First-principles data

At the DFT (r2SCAN) level, orthorhombic In5AuSr2 (#63) shows an energy above the ground-state hull of 57 meV per atom, a crystal binding energy relative to isolated atoms of 2.90 eV/atom, a DOS at E_F of 0.37 per eV per atom, a γ_band of 6.96 mJ/(mol K²), a mass density of 6.98 g/cm^3 and a DFT+SOC formation energy of -0.535 eV/atom. At the DFT (r2SCAN) level, tetragonal Sn3InCu4La2 (#115) shows an energy above the ground-state hull of 0.0 meV per atom, a crystal binding energy relative to isolated atoms of 4.06 eV/atom, a DOS at E_F of 0.38 per eV per atom, a γ_band of 8.9 mJ/(mol K²), a mass density of 7.79 g/cm^3 and a DFT+SOC formation energy of -0.503 eV/atom. At the DFT (r2SCAN) level, orthorhombic SnPdDy (#62) (remark: 4f levels left out) shows an energy above the ground-state hull of 8 meV per atom, a DOS at E_F of 0.43 per eV per atom, a γ_band of 3.06 mJ/(mol K²), a mass density of 9.80 g/cm^3 and a DFT+SOC formation energy of -0.983 eV/atom. According to DFT (r2SCAN), rhombohedral Cu2Ca2BaGe2 (#166) has an energy above the ground-state hull of 60 meV per atom, a crystal binding energy relative to isolated atoms of 3.58 eV/atom, a DOS at E_F of 0.23 per eV per atom, a γ_band of 3.78 mJ/(mol K²) and a mass density of 4.72 g/cm^3. According to DFT (r2SCAN), tetragonal InAg3Ba (#107) has an energy above the ground-state hull of 46 meV per atom, a crystal binding energy relative to isolated atoms of 2.86 eV/atom, a DOS at E_F of 0.40 per eV per atom, a γ_band of 4.75 mJ/(mol K²) and a mass density of 7.30 g/cm^3. According to DFT (r2SCAN), orthorhombic AlGaIr2Ca2 (#72) has an energy above the ground-state hull of 63 meV per atom, a crystal binding energy relative to isolated atoms of 4.82 eV/atom, a DOS at E_F of 0.40 per eV per atom, a γ_band of 5.70 mJ/(mol K²), a mass density of 7.66 g/cm^3 and a DFT+SOC formation energy of -0.651 eV/atom. According to DFT (r2SCAN), orthorhombic Rh8SbTe2 (#71) has an energy above the ground-state hull of 92 meV per atom, a crystal binding energy relative to isolated atoms of 4.76 eV/atom, a DOS at E_F of 0.86 per eV per atom, a γ_band of 22.2 mJ/(mol K²), a mass density of 11.25 g/cm^3 and a DFT+SOC formation energy of -0.144 eV/atom. According to DFT (r2SCAN), NiPt5Zn6 (P2/m) has an energy above the ground-state hull of 8 meV per atom, a crystal binding energy relative to isolated atoms of 4.06 eV/atom, a DOS at E_F of 0.23 per eV per atom, a γ_band of 6.5 mJ/(mol K²), a mass density of 14.32 g/cm^3 and a DFT+SOC formation energy of -0.538 eV/atom. According to DFT (r2SCAN), orthorhombic ScGeSi (#63) has an energy above the ground-state hull of 51 meV per atom, a crystal binding energy relative to isolated atoms of 4.74 eV/atom, a DOS at E_F of 0.34 per eV per atom, a γ_band of 2.43 mJ/(mol K²) and a mass density of 4.56 g/cm^3. At the DFT (r2SCAN) level, orthorhombic Ta5Zr (#65) shows an energy above the ground-state hull of 102 meV per atom, a crystal binding energy relative to isolated atoms of 7.48 eV/atom, a DOS at E_F of 1.40 per eV per atom, a γ_band of 19.86 mJ/(mol K²), a mass density of 14.68 g/cm^3 and a DFT+SOC formation energy of 0.091 eV/atom. According to DFT (r2SCAN), orthorhombic In3Mg2La3 (#71) has an energy above the ground-state hull of 116 meV per atom, a crystal binding energy relative to isolated atoms of 3.26 eV/atom, a DOS at E_F of 0.52 per eV per atom, a γ_band of 9.76 mJ/(mol K²) and a mass density of 5.98 g/cm^3. According to r2SCAN+rVV10, tetragonal Hg2TeSe (#115) has an energy above the ground-state hull of 24 meV per atom, a crystal binding energy relative to isolated atoms of 1.86 eV/atom, a DOS at E_F of 0.007 per eV per atom, a γ_band of 0.068 mJ/(mol K²), a mass density of 7.93 g/cm^3 and a DFT+SOC formation energy of -0.199 eV/atom. According to DFT (r2SCAN), orthorhombic AlCo3 (#59) has an energy above the ground-state hull of 132 meV per atom, a crystal binding energy relative to isolated atoms of 4.58 eV/atom, a DOS at E_F of 0.60 per eV per atom, a γ_band of 5.64 mJ/(mol K²) and a mass density of 7.49 g/cm^3. At the DFT (r2SCAN) level, Sr8Ag2Al (Cm) shows an energy above the ground-state hull of 95 meV per atom, a crystal binding energy relative to isolated atoms of 2.21 eV/atom, a DOS at E_F of 0.71 per eV per atom, a γ_band of 18.4 mJ/(mol K²) and a mass density of 3.41 g/cm^3. At the r2SCAN+rVV10 level, HgIn2Bi (Fm-3m) shows an energy above the ground-state hull of 33 meV per atom, a crystal binding energy relative to isolated atoms of 2.15 eV/atom, a DOS at E_F of 0.30 per eV per atom, a γ_band of 2.84 mJ/(mol K²), a mass density of 9.60 g/cm^3 and a DFT+SOC formation energy of 0.005 eV/atom. According to DFT (r2SCAN), orthorhombic PtRhWV (#47) has an energy above the ground-state hull of 66 meV per atom, a crystal binding energy relative to isolated atoms of 6.31 eV/atom, a DOS at E_F of 0.50 per eV per atom, a γ_band of 4.68 mJ/(mol K²), a mass density of 15.47 g/cm^3 and a DFT+SOC formation energy of -0.367 eV/atom. According to DFT (r2SCAN), La4CoIn3 (P4/mmm) has an energy above the ground-state hull of 58 meV per atom, a crystal binding energy relative to isolated atoms of 3.92 eV/atom, a DOS at E_F of 0.56 per eV per atom, a γ_band of 10.48 mJ/(mol K²) and a mass density of 6.87 g/cm^3. According to DFT (r2SCAN), tetragonal PtRh2Ni (#123) has an energy above the ground-state hull of 32 meV per atom, a crystal binding energy relative to isolated atoms of 5.34 eV/atom, a DOS at E_F of 1.03 per eV per atom, a γ_band of 9.68 mJ/(mol K²), a mass density of 14.13 g/cm^3 and a DFT+SOC formation energy of -0.036 eV/atom. According to DFT (r2SCAN), orthorhombic V4As2N (#55) has an energy above the ground-state hull of 92 meV per atom, a crystal binding energy relative to isolated atoms of 4.93 eV/atom, a DOS at E_F of 0.63 per eV per atom, a γ_band of 10.43 mJ/(mol K²) and a mass density of 6.73 g/cm^3. At the DFT (r2SCAN) level, orthorhombic Co2Hf3Sc (#26) shows an energy above the ground-state hull of 65 meV per atom, a crystal binding energy relative to isolated atoms of 5.64 eV/atom, a DOS at E_F of 0.78 per eV per atom, a γ_band of 11.04 mJ/(mol K²), a mass density of 10.75 g/cm^3 and a DFT+SOC formation energy of -0.219 eV/atom. According to DFT (r2SCAN), orthorhombic Zn3Au9Sr2 (#21) has an energy above the ground-state hull of 16 meV per atom, a crystal binding energy relative to isolated atoms of 3.24 eV/atom, a DOS at E_F of 0.25 per eV per atom, a γ_band of 8.1 mJ/(mol K²), a mass density of 13.14 g/cm^3 and a DFT+SOC formation energy of -0.469 eV/atom. At the DFT (r2SCAN) level, Ni5AlP (P4/mmm) shows an energy above the ground-state hull of 0.0 meV per atom, a crystal binding energy relative to isolated atoms of 4.86 eV/atom, a DOS at E_F of 0.15 per eV per atom, a γ_band of 2.45 mJ/(mol K²) and a mass density of 7.45 g/cm^3. According to DFT (r2SCAN), tetragonal Rh2Ti3Hf (#99) has an energy above the ground-state hull of 21 meV per atom, a crystal binding energy relative to isolated atoms of 5.86 eV/atom, a DOS at E_F of 0.46 per eV per atom, a γ_band of 6.54 mJ/(mol K²), a mass density of 9.10 g/cm^3 and a DFT+SOC formation energy of -0.641 eV/atom. At the DFT (r2SCAN) level, orthorhombic Ag2PtSc3 (#65) shows an energy above the ground-state hull of 35 meV per atom, a crystal binding energy relative to isolated atoms of 4.55 eV/atom, a DOS at E_F of 0.66 per eV per atom, a γ_band of 9.36 mJ/(mol K²), a mass density of 7.90 g/cm^3 and a DFT+SOC formation energy of -0.632 eV/atom.